Simulation summary

We ran r²SCAN on rhombohedral Y(HCO$_2$)$_3$ (yttrium(III) formate) (R3m) (remark: signs depend on the cell's orientation) and found that its clamped-ion electro-optic coefficient r$_{22}$ is -0.95 pm/V, its clamped-ion electro-optic coefficient r$_{51}$ is 0.08 pm/V, its clamped-ion electro-optic coefficient r$_{33}$ is 0.27 pm/V and its clamped-ion electro-optic coefficient r$_{13}$ is 0.07 pm/V. When Y3Au7Sn3 (P63/m) is calculated with r²SCAN, the occupation n_4d per Y atom is 2.2, the barycentre of the filled part of the Y 4d band referenced to the Fermi energy is -2.92 eV, the occupation n_5d per Au atom is 9.6, the barycentre of the filled part of the Au 5d band referenced to the Fermi energy is -4.90 eV, the occupation n_5s per Sn atom is 1.5 and the barycentre of the filled part of the Sn 5s band referenced to the Fermi energy is -7.69 eV. When body-centered cubic Nb(110) grown on orthorhombic BaMgF$_4$(010) is calculated with r2SCAN+rVV10, the closest atomic contact across the interface is 2.25 angstrom and the interface dipole Δ is 1.95 eV. When K6TcF12 (P-1) is calculated with HSE, the calculated E$_g$ is 1.49 eV.